crystal; symmetry; functional; result
Zn₂SSe; P4̄m2; GGA-PBEsol; "volume of the unit cell 82.77 Å³; number of formula units Z 1; volume per atom 20.69 Å³"
TaCu2; Fmmm; LDA; "cell volume (12 atoms) 156.4 Å³; volume per atom 13.03 Å³"
ScPt₃; P6₃/mmc; r²SCAN; "conventional cell volume 253.0 Å³; number of formula units Z 4"
MgPdGa; P6̄2m; GGA-PBEsol; "cell volume V (9 atoms) 144.0 Å³; volume per atom 15.99 Å³"
HfSnTe₄; C2/m; BEEF-vdW; unit cell volume (Z = 2) 407.0 Å³
Au₂CdSiSe₄; I4̄2m; WC; cell volume (16 atoms) 399.5 Å³
inverse spinel magnesium aluminium oxide; P4₁22; r2SCAN+U; "unit cell volume 259.6 Å³; number of formula units Z 4"
PbAl₂S₄; I4̄; r2SCAN+rVV10; "unit-cell volume (Z = 2) 331.1 Å³; volume per atom 23.65 Å³"